Simulation summary

| formula | symmetry | theory | ion-clamped dielectric constant (Eg increased to the HSE06 value) | static dielectric constant with the band gap corrected to the HSE06 value |
|---|---|---|---|---|
| ordered Mg0.5Zn0.5S | No. 115 | PBEsol, with the gap widened to HSE06's | 4.4 | 7.4 |
| BaAgSeF | P4/nmm | PBEsol, with the gap widened to HSE06's | 5.0 | 17.1 |